First-principles data

Within r²SCAN+D4, RbNaH2 (Amm2) is found to have a conventional cell volume of 485.7 Å³, a number of formula units Z of 6 and a volume per atom of 20.24 Å³.
Cs2LiCeI6 (Fm-3m) was studied in r²SCAN+U, where its conventional cell volume equals 1817 Å³ and its number of formula units Z equals 4.
Within GGA-PBE, fcc LaH3 is found to have a conventional cell volume of 172.2 Å³ and a number of formula units Z of 4.
Within r2SCAN meta-GGA, Hf2Pd3Ag (No. 99) is found to have a conventional cell volume (Z = 1) of 102.8 Å³.
L12 ZrRh3 (No. 221) was studied in HSEsol, where its conventional cell volume (Z = 1) equals 58.40 Å³.
Within r²SCAN+U+rVV10, MnV5I12 (No. 12) is found to have a conventional cell volume (36 atoms) of 1185 Å³ and a volume per atom of 32.92 Å³.
Within SevenNet-0 (machine-learned potential), HfZr2CN2 (No. 107) is found to have a conventional cell volume of 148.5 Å³ and a number of formula units Z of 2.
Within r²SCAN+rVV10, Bi2MoO5 (No. 12) is found to have a conventional cell volume of 465.9 Å³ and a number of formula units Z of 4.
SiO2 (No. 182) was studied in r2SCAN meta-GGA, where its conventional cell volume (Z = 4) equals 188.1 Å³.
Cs2CdTcCl6 (No. 225) was studied in r2SCAN meta-GGA, where its conventional cell volume equals 1175 Å³, its number of formula units Z equals 4 and its volume per atom equals 29.38 Å³.
Within PET-OMat-S (machine-learned potential), PtFeCoNi5 (No. 71) is found to have a conventional cell volume (Z = 2) of 186.2 Å³.
Cu3Au-type Pt3Pb was studied in GGA-PBE, where its conventional cell volume (4 atoms) equals 70.44 Å³ and its volume per atom equals 17.61 Å³.
Within optB88-vdW, Ti2Ta5Nb (No. 139) is found to have a conventional cell volume of 284.7 Å³ and a number of formula units Z of 2.
Within DFT-LDA, Al2S3 (P-3m1) is found to have a conventional cell volume of 89.14 Å³ and a number of atoms in the cell of 5.
WNb4 (No. 12) was studied in MACE-MPA-0 (machine-learned potential), where its conventional cell volume (10 atoms) equals 177.6 Å³ and its volume per atom equals 17.76 Å³.
Ru3Al2Si (No. 65) was studied in r2SCAN meta-GGA, where its conventional cell volume (Z = 2) equals 154.7 Å³.
PbGeSSe (No. 31) was studied in rev-vdW-DF2, where its conventional cell volume (8 atoms) equals 199.7 Å³.
Within OFR2, Ir3Au (No. 139) is found to have a conventional cell volume of 118.3 Å³ and a number of atoms in the cell of 8.
Within PBE+D3(BJ), InGaTe2 (No. 187) is found to have a conventional cell volume of 260.2 Å³ and a number of formula units Z of 2.
Within r2SCAN meta-GGA, AgAuAl (No. 63) is found to have a conventional cell volume of 199.7 Å³, a number of atoms in the cell of 12 and a volume per atom of 16.64 Å³.
MgPdGa (P-62m) was studied in r²SCAN-L, where its conventional cell volume (9 atoms) equals 146.7 Å³.
CaScCo4Si4 (P4/mmm) was studied in r2SCAN meta-GGA, where its conventional cell volume equals 140.5 Å³ and its number of atoms in the cell equals 10.
Mg5Co6Al (Immm) was studied in r²SCAN+rVV10, where its conventional cell volume equals 340.1 Å³ and its number of formula units Z equals 2.
Within LAK, Ge2ZrHfO6 (No. 25) is found to have a conventional cell volume of 142.4 Å³ and a number of formula units Z of 1.